Calculated properties

1. Er2O2Te (space group I4/mmm): r²SCAN volume of the unit cell 184.9 Å³, number of atoms in the cell 10, volume per atom 18.49 Å³
2. Sn4TeS3Se4 (space group P3m1): CHGNet 0.3.0+D3(BJ) (machine-learned potential) volume of the unit cell 292.4 Å³, number of formula units Z 1
3. IrO2 (space group Pa-3): PET-MAD-S 1.6 (machine-learned potential) volume of the unit cell 116.1 Å³, number of formula units Z 4
4. TiAg3 (space group I4/mmm): CHGNet 0.3.0 (machine-learned potential) volume of the unit cell 141.6 Å³, number of atoms in the cell 8
5. CaCl8Na2U (space group P2/m): r2SCAN+U volume of the unit cell 343.1 Å³, number of atoms in the cell 12
6. wurtzite zinc oxide (space group P6_3mc): PBE volume of the unit cell 49.63 Å³, number of atoms in the cell 4
7. AgNY3 (space group Imma): r²SCAN volume of the unit cell 432.4 Å³, number of formula units Z 4
8. GeSi7 (space group Pmn21): HSE06 volume of the unit cell 326.7 Å³, number of formula units Z 2
9. BiFS2Sr (space group P4/nmm): rev-vdW-DF2 volume of the unit cell (10 atoms) 228.5 Å³
10. As2BGa (space group R3m): PET-MAD-S 1.6 (machine-learned potential) volume of the unit cell (hexagonal axes) 215.9 Å³, number of atoms in the cell 12
11. Nb4Mo3Co2 (space group P-3m1): PET-OMat-S (machine-learned potential) volume of the unit cell (9 atoms) 142.5 Å³
12. BaGe2YZn2 (space group P-3m1): PBEsol volume of the unit cell (6 atoms) 137.2 Å³, volume per atom 22.86 Å³
13. VW8Zr (space group P4/n): PBE volume of the unit cell (Z = 2) 326.2 Å³, volume per atom 16.31 Å³
14. O5SnTe (space group Amm2): PET-OMat-S (machine-learned potential) volume of the unit cell 203.7 Å³, number of atoms in the cell 14
15. Fe2Zn3 (space group I4/mmm): r²SCAN volume of the unit cell (Z = 2) 128.5 Å³
16. MnPtO4 (space group P-1): rVV10 volume of the unit cell 68.49 Å³, number of atoms in the cell 6